Computed values

DFT (r2SCAN) gives the 119Sn Mössbauer resonance in Mg₂RuSn in No. 194 an isomer shift at Sn nuclei (CaSnO₃ or SnO₂ standard) of 1.73 mm/s, an electric quadrupole splitting at the tin nucleus of -2.41 mm/s, an EFG tensor eigenvalue V_zz for Sn of 29.1 ×10²¹ V/m² and a tin electric field gradient (EFG) asymmetry parameter of 0.00. r²SCAN+rVV10 gives C₁₅H₉NO₄ in No. 2 an E_f of -0.10 eV/atom.